When Hf4In2CP in P-3m1 is calculated with r2SCAN, the electron occupation of the 5d subshell per hafnium atom is 3.0, the band center ε_5d − E_F of occupied Hf states is -2.71 eV, the electron occupation of the 5s subshell per indium atom is 1.2, the band center ε_5s − E_F of occupied In states is -5.41 eV, the electron occupation of the 5p subshell per indium atom is 2.2 and the band center ε_5p − E_F of occupied In states is -2.48 eV.